Task: estimate the DFT (r2SCAN) result for tetragonal intermetallic Sr2PdPt4Ga3 in P-4m2.
Answer: colour CIELAB (L*) 78, colour CIELAB (a*) 4, colour CIELAB (b*) 3 and colour CIELAB (C*) 5

Q: What does DFT (r2SCAN) give for orthorhombic intermetallic VRh5 in Cmmm?
A: The colour CIELAB (L*) is 90, the colour CIELAB (a*) is 0.00, the colour CIELAB (b*) is 0.00 and the colour CIELAB (C*) is 0.00.

Q: What does DFT (r2SCAN) give for orthorhombic Ti5Sn2P2 (titanium tin phosphide) in Cmce?
A: The colour CIELAB (L*) is 75, the colour CIELAB (a*) is 1, the colour CIELAB (b*) is 3 and the colour CIELAB (C*) is 3.

Task: estimate the DFT (r2SCAN) result for Nowotny phase Nb5Si3N.
Answer: colour CIELAB (L*) 78, colour CIELAB (a*) 1, colour CIELAB (b*) 7 and colour CIELAB (C*) 7

Task: estimate the DFT (r2SCAN) result for tetragonal intermetallic CaMg2In2 in I4/mmm.
Answer: colour CIELAB (L*) 81, colour CIELAB (a*) 9, colour CIELAB (b*) 5 and colour CIELAB (C*) 10

Q: What does DFT (r2SCAN) give for orthorhombic intermetallic ScPt3In2 in Cmmm?
A: The colour CIELAB (L*) is 80, the colour CIELAB (a*) is -1, the colour CIELAB (b*) is 5 and the colour CIELAB (C*) is 5.

Q: What does DFT (r2SCAN) give for TiVMoMn in F-43m?
A: The colour CIELAB (L*) is 78, the colour CIELAB (a*) is 3, the colour CIELAB (b*) is -1 and the colour CIELAB (C*) is 3.

Task: estimate the DFT (r2SCAN) result for Ta2Rh9Zn in P4/mmm.
Answer: colour CIELAB (L*) 82, colour CIELAB (a*) 2, colour CIELAB (b*) 2 and colour CIELAB (C*) 2

Q: What does r2SCAN+rVV10 give for tetragonal Sr2Ag4BiSb3 (strontium silver bismuth antimonide) in P-4m2?
A: The colour CIELAB (L*) is 68, the colour CIELAB (a*) is 0.00, the colour CIELAB (b*) is -7 and the colour CIELAB (C*) is 7.

Task: estimate the DFT (r2SCAN) result for tetragonal V2IrSi2 (vanadium iridium silicide) in P4/mbm.
Answer: colour CIELAB (L*) 77, colour CIELAB (a*) -1, colour CIELAB (b*) 3 and colour CIELAB (C*) 3

Task: estimate the DFT (r2SCAN) result for cubic V6AuAs (vanadium gold arsenide) in Pm-3.
Answer: colour CIELAB (L*) 82, colour CIELAB (a*) -1, colour CIELAB (b*) 2 and colour CIELAB (C*) 2

Task: estimate the DFT (r2SCAN) result for monoclinic intermetallic Sc2AgAl2 in C2/m.
Answer: colour CIELAB (L*) 76, colour CIELAB (a*) 2, colour CIELAB (b*) 8 and colour CIELAB (C*) 8